First-principles data

| Compound | Symmetry | Method | Remark | Result |
|---|---|---|---|---|
| CuW2N3 | P-6m2 | r2SCAN meta-GGA | - | volume of the unit cell 64.62 Å³; number of atoms in the cell 6 |
| KAlSe2 | I4/mcm | DFT (PBEsol) | - | volume of the unit cell (16 atoms) 406.5 Å³ |
| Cs2Pu3RuO12 | C2/m | r2SCAN meta-GGA | - | volume of the unit cell (Z = 2) 634.3 Å³; volume per atom 17.62 Å³ |
| Zr2NiAl8 | P4/mmm | DFT (PBEsol) | - | volume of the unit cell 179.2 Å³; number of formula units Z 1; volume per atom 16.29 Å³ |
| wolframite-type MnMoO4 | P2/c | r2SCAN meta-GGA | not the ground state | volume of the unit cell (Z = 2) 135.1 Å³ |
| SrZn2AlSi | C2 | SevenNet-l3i5 (machine-learned potential) | - | volume of the unit cell 199.8 Å³; number of formula units Z 2 |
| K2NpHfO6 | Fm-3m | r2SCAN+U | - | volume of the unit cell (40 atoms) 574.0 Å³ |
| Ta2CoNi3 | R-3m | mBEEF | - | volume of the unit cell (hexagonal axes, Z = 3) 220.6 Å³ |